First-principles data

According to r2SCAN+rVV10, Sc5AsSe4 (space group Immm) has a bulk modulus B_0 of 91 GPa.

At the r2SCAN+rVV10 level, InZr2S4 (space group P2/m) shows a bulk modulus B_0 of 38 GPa.